| Crystal | Functional | Work of separation [J/m²] | Shortest interatomic distance across the interface [Å] | Interface dipole potential [eV] |
|---|---|---|---|---|
| rhombohedral RbTmO2 (10-14)/tetragonal RuIn3 (100) interface | r2SCAN+rVV10 | 0.82 | 2.17 | -2.45 |
| tetragonal SrO2 (001)/trigonal Sm2O2S (0001) interface | r2SCAN+rVV10 | 0.780 | 2.57 | -0.444 |